DFT results

Task: estimate the r²SCAN result for hexagonal calcium copper antimonide (CaCuSb) (P6_3/mmc, #194).
Answer: shear modulus 39.0 GPa, Young's modulus 95.5 GPa, Poisson ratio 0.23, density 5.34 g/cm³, hydrostatic bulk modulus 53.4 GPa and universal anisotropy index 0.59

Q: What does r²SCAN+U give for ZnCrF4 (P21/c) (remark: the magnetic order is undecided)?
A: The largest atomic moment is 3.14 μB, the magnetisation is 0.64 T and the lead of parallel spins over the best other order is 0.0 meV per magnetic atom.

Task: estimate the r²SCAN+U result for orthorhombic calcium iron oxide (Ca2FeO4) (Pbam, #55).
Answer: magnetisation 0.56 T and spin polarisation at Fermi level 100 %

Task: estimate the HSE06+D3 result for triclinic chromium molybdenum fluoride (CrMoF7) (P-1, #2).
Answer: volume 13 Å³ per atom